First-principles data

Crystal	Space group	Theory	Result
CrCo2LiO4	C2/m	r2SCAN+U	cell volume V 146.4 Å³; number of formula units Z 2; volume per atom 9.150 Å³
NbLi2PO6	R3	MACE-MPA-0 (machine-learned potential)	cell volume V (hexagonal axes, Z = 3) 303.3 Å³